Calculated properties

- ZnCd2MgTe4 (I-4), free holes: r2SCAN + SOC Seebeck coefficient S at T = 900 K and doping concentration 1e+18 cm⁻³ 643 μV K⁻¹, Seebeck coefficient S at T = 900 K and doping concentration 1e+19 cm⁻³ 445 μV K⁻¹, Seebeck coefficient S at T = 900 K and doping concentration 1e+20 cm⁻³ 253 μV K⁻¹, Seebeck coefficient S at T = 900 K and doping concentration 1e+21 cm⁻³ 103 μV K⁻¹